Ba2Fe4P3Sb (No. 38); DFT (PBE); magnetic moment per formula unit: 0.00 μB
FeInO3 (No. 62); DFT (r2SCAN); net magnetisation: 0.00 μB per formula unit
VW3Se6Te2 (No. 187); rev-vdW-DF2 (remark: another spin order may be lower); net magnetic moment: 0.97 μB per formula unit
Hf4Zr6AlVN12 (No. 5); AM05 (remark: another spin order may be lower); magnetic moment: 1.21 μB/formula unit
BiSnTe4 (No. 164); DFT (r2SCAN); net moment m per formula unit: 0.00 μB
Fe2Ni3 (No. 12); DFT (r2SCAN); net moment per formula unit: 7.97 μB
BaPd4P4 (No. 87); DFT (r2SCAN); magnetic moment per formula unit: 0.00 μB
Rb6As2TeSe3S4 (Cm); hybrid DFT (HSE06); magnetic moment: 0.00 μB per formula unit